Formula	Space group	Method	Result
Cr2O16P4Pb3	P21/c, no. 14	r²SCAN+U	energy above hull 0.0 meV/atom; density 5.47 g/cm³; formation energy with spin-orbit coupling -2.294 eV/atom
CdZnGa4S8	P-4	r²SCAN	energy above hull 7 meV/atom; cohesive energy 3.54 eV/atom; density 3.86 g/cm³
BiCa4OP	I4mm, no. 107	r²SCAN	energy above hull 7 meV/atom; cohesive energy 4.22 eV/atom; density 4.05 g/cm³; formation energy with spin-orbit coupling -1.801 eV/atom
C14H9ClN2	P21, no. 4	r²SCAN+rVV10	energy above hull 263 meV/atom; cohesive energy 5.36 eV/atom; density 1.53 g/cm³